| crystal | space group | functional | theoretical least direct gap [eV] | theoretical band gap with spin-orbit coupling [eV] |
|---|---|---|---|---|
| CsGaUI6 | P-31c | r²SCAN+U | 0.94 | 0.96 |